| Formula | Symmetry | Theory | Result |
|---|---|---|---|
| IrPt5 | P2/m, No. 10 | PET-OMAD-S (machine-learned potential) | volume of the unit cell 89.01 Å³; number of formula units Z 1 |
| LiAlSiO4 | Imma, No. 74 | DFT-r2SCAN | cell volume 240.0 Å³; number of atoms in the cell 28; volume per atom 8.570 Å³ |
| PbGe7 | Pmm2 | SevenNet-l3i5 (machine-learned potential) | volume of the unit cell (Z = 1) 207.2 Å³; volume per atom 25.90 Å³ |
| Pt | I4/mmm | rev-vdW-DF2 | volume of the unit cell 31.28 Å³; number of atoms in the cell 2 |
| PtNi5Sn2 | I4/mmm, No. 139 | DFT-r2SCAN | cell volume (16 atoms) 212.5 Å³ |
| PdAlSb | F-43m, No. 216 | DFT-HSE06 | conventional cell volume 238.8 Å³; number of atoms in the cell 12 |
| CoNi2Ge4 | R-3m, No. 166 | DFT-PBEsol | unit-cell volume (hexagonal axes, Z = 3) 297.3 Å³ |
| La3SnO2 | I4/mmm, No. 139 | DFT-PBEsol | unit cell volume 274.8 Å³; number of formula units Z 2 |